When SbTeCl [P3m1] is calculated with r²SCAN+rVV10 with independent particles and HSE06's gap, at long wavelengths, the IPA birefringence Δn(0) in the static limit is 0.371 and the long-wavelength refractive index (IPA) is 3.20.
When SnF<sub>3</sub> [I4/mmm] is calculated with r²SCAN with independent particles and HSE06's gap, at long wavelengths, the IPA birefringence Δn(0) in the static limit is 0.175 and the long-wavelength refractive index (IPA) is 1.68.
We ran r²SCAN+rVV10 with independent particles and HSE06's gap, at long wavelengths on LiSbS2 [P21/m] and found that its IPA birefringence Δn(0) in the static limit is 0.400 and its long-wavelength refractive index (IPA) is 2.78.
We ran r²SCAN+rVV10 with independent particles and HSE06's gap, at long wavelengths on SrAl2Te4 [I422] and found that its IPA birefringence Δn(0) in the static limit is 0.198 and its long-wavelength refractive index (IPA) is 2.60.
We ran r²SCAN with independent particles and HSE06's gap, at long wavelengths on SnWO4 [P2/c] and found that its IPA birefringence Δn(0) in the static limit is 0.225 and its long-wavelength refractive index (IPA) is 2.22.
When MgInCl<sub>3</sub> [Pm-3m] is calculated with r²SCAN+rVV10 with independent particles and G0W0's gap, at long wavelengths, the IPA birefringence Δn(0) in the static limit is 0.000 and the long-wavelength refractive index (IPA) is 1.87.
We ran r²SCAN+rVV10 with independent particles and r²SCAN+rVV10's gap, at long wavelengths on KSnAs [P63mc] and found that its IPA birefringence Δn(0) in the static limit is 0.347 and its long-wavelength refractive index (IPA) is 3.11.
We ran r²SCAN+rVV10 with independent particles and HSE06's gap, at long wavelengths on Li<sub>4</sub>SrP<sub>2</sub> [R-3m] and found that its IPA birefringence Δn(0) in the static limit is 0.151 and its long-wavelength refractive index (IPA) is 2.60.
When Ba2HfTiO6 [Fm-3m] is calculated with r²SCAN with independent particles and HSE06's gap, at long wavelengths, the IPA birefringence Δn(0) in the static limit is 0.000 and the long-wavelength refractive index (IPA) is 2.14.
We ran r²SCAN with independent particles and HSE06's gap, at long wavelengths on InSn<sub>2</sub>F<sub>5</sub> [P-1] and found that its IPA birefringence Δn(0) in the static limit is 0.113 and its long-wavelength refractive index (IPA) is 1.89.
We ran r²SCAN+rVV10 with independent particles and HSE06's gap, at long wavelengths on NiBaO2 [Cmcm] and found that its IPA birefringence Δn(0) in the static limit is 0.254 and its long-wavelength refractive index (IPA) is 2.13.
When Ba<sub>4</sub>AcSbTe<sub>4</sub> [I4/mmm] is calculated with r²SCAN+rVV10 with independent particles and HSE06's gap, at long wavelengths, the IPA birefringence Δn(0) in the static limit is 0.139 and the long-wavelength refractive index (IPA) is 2.66.
When Si<sub>10</sub>N<sub>13</sub> [P-6] is calculated with r²SCAN+rVV10 with independent particles and HSE06's gap, at long wavelengths, the IPA birefringence Δn(0) in the static limit is 0.007 and the long-wavelength refractive index (IPA) is 2.01.
When YAgS<sub>2</sub> [Pnma] is calculated with r²SCAN with independent particles and HSE06's gap, at long wavelengths, the IPA birefringence Δn(0) in the static limit is 0.073 and the long-wavelength refractive index (IPA) is 2.46.
We ran r²SCAN with independent particles and G0W0's gap, at long wavelengths on BaSbO3 [R-3] and found that its IPA birefringence Δn(0) in the static limit is 0.013 and its long-wavelength refractive index (IPA) is 2.31.
When K<sub>3</sub>TaSe<sub>4</sub> [I-43m] is calculated with r²SCAN with independent particles and HSE06's gap, at long wavelengths, the IPA birefringence Δn(0) in the static limit is 0.000 and the long-wavelength refractive index (IPA) is 2.12.
We ran r²SCAN+rVV10 with independent particles and HSE06's gap, at long wavelengths on Rb2Pd3S4 [Fmmm] and found that its IPA birefringence Δn(0) in the static limit is 0.026 and its long-wavelength refractive index (IPA) is 2.54.
When Ba3Zr2O7 [I4/mmm] is calculated with r²SCAN with independent particles and HSE06's gap, at long wavelengths, the IPA birefringence Δn(0) in the static limit is 0.030 and the long-wavelength refractive index (IPA) is 2.00.
We ran r²SCAN+rVV10 with independent particles and HSE06's gap, at long wavelengths on InI [Pm-3m] and found that its IPA birefringence Δn(0) in the static limit is 0.000 and its long-wavelength refractive index (IPA) is 2.83.
When RbCuCdI6 [P2] is calculated with r²SCAN+rVV10 with independent particles and HSE06's gap, at long wavelengths, the IPA birefringence Δn(0) in the static limit is 1.423 and the long-wavelength refractive index (IPA) is 2.50.
When (BrCl)<sub>2</sub>(BrF<sub>3</sub>) [P1] is calculated with r²SCAN+rVV10 with independent particles and HSE06's gap, at long wavelengths, the IPA birefringence Δn(0) in the static limit is 0.808 and the long-wavelength refractive index (IPA) is 1.98.
When SnClF [Pnma] is calculated with r²SCAN with independent particles and HSE06's gap, at long wavelengths, the IPA birefringence Δn(0) in the static limit is 0.095 and the long-wavelength refractive index (IPA) is 1.94.
When Ba2OTe [P4/nmm] is calculated with r²SCAN with independent particles and HSE06's gap, at long wavelengths, the IPA birefringence Δn(0) in the static limit is 0.053 and the long-wavelength refractive index (IPA) is 2.19.
We ran r²SCAN+rVV10 with independent particles and HSE06's gap, at long wavelengths on CaInBrCl<sub>2</sub> [Cmcm] and found that its IPA birefringence Δn(0) in the static limit is 0.057 and its long-wavelength refractive index (IPA) is 1.98.